Simulation summary

Task: estimate the GAM result for trigonal LaAlWO6 (P312).
Answer: unit cell volume 118.3 Å³ and number of formula units Z 1

Q: What does MACE-MPA-0 (machine-learned potential) give for tetragonal Hf5Mn4Co (P4/mmm)?
A: The unit cell volume is 157.9 Å³, the number of atoms in the cell is 10 and the volume per atom is 15.79 Å³.